1. ilmenite FeTiO3 (space group R-3): B3LYP spin moment of Fe 3.36 μB; vs observed: ordered moment = 4 μB (ilmenite, for Fe)
2. hexagonal Fe2BP3O12 (space group P6_3/m): revPBE spin moment of Fe 3.79 μB